Computed values

DFT (r2SCAN) run on K2Dy3O(BO3)3 (Cm) finished: conventional cell volume = 470.5 Å³, number of atoms in the cell = 36
AM05 run on Li2Sr2BrCl5 (P1) finished: conventional cell volume (10 atoms) = 249.8 Å³
DFT-PBEsol run on Ag3VSe4 (Ima2) finished: conventional cell volume = 736.5 Å³, number of formula units Z = 4
PBE+D4 run on In4Sb3Bi (P-4m2) finished: conventional cell volume = 290.3 Å³, number of formula units Z = 1
DFT (r2SCAN) run on D019 Fe3Ga (P63/mmc) finished: conventional cell volume = 97.60 Å³, number of formula units Z = 2, volume per atom = 12.20 Å³
optPBE-vdW run on Ti3Ru2In3 (P-62m) finished: conventional cell volume = 144.3 Å³, number of atoms in the cell = 8
DFT-PBEsol run on Co3Pb2 (R-3m) finished: conventional cell volume (hexagonal axes, Z = 6) = 483.8 Å³
hybrid DFT (HSE06) run on LaSc5N6 (P-3m1) finished: conventional cell volume = 148.0 Å³, number of formula units Z = 1